DFT results

Task: estimate the r²SCAN+rVV10 with HSE06 band edges result for Mg incorporated on the La sublattice in α-La2S3 (site 4c at 0.26 0.25 0.96).
Answer: (+1/0) donor level above the valence band 0.61 eV, donor ionization energy (+1/0) 1.12 eV, acceptor ionization energy (0/-1) 0.76 eV and (0/-1) acceptor level below the conduction band 0.97 eV